CdZn3Te4 in P-43m, CB electrons; PBEsol on HSE06 bands + spin-orbit coupling; phonon cutoff energy 25 meV
Pt3Te2 in R32; PBEsol + spin-orbit coupling; phonon cutoff energy 24 meV
LaRh3Si2 in Imma; r²SCAN; phonon cutoff energy 55 meV
BaMg2Au2 in I4/mmm; r²SCAN; phonon cutoff energy 33 meV